DFT results

- In5GaP2As4 in P4mm, at 4.5 GPa: r²SCAN relative volume variation -5.128 %
- CaCd2Sb2 in P-3m1, pressure: 2 GPa: r²SCAN relative volume variation -4.056 %
- BeZnSeTe in P3m1, at 1 GPa: r²SCAN relative volume variation -1.501 %
- NiGaSe2 in P-4m2, pressure: 1.5 GPa: r²SCAN relative volume variation -1.887 %
- Co4PtPd2Ni3 in P4mm, at 20 GPa: PBEsol relative volume variation -7.055 %
- indium(III) phosphide in I4/m, pressure: 2 GPa: PBEsol relative volume variation -3.635 %
- Sr3V2Se7 in I4/mmm, pressure: 3 GPa: PBEsol relative volume variation -4.682 %
- Ru3Co2Al5 in R-3m, pressure: 12 GPa: r²SCAN relative volume variation -4.981 %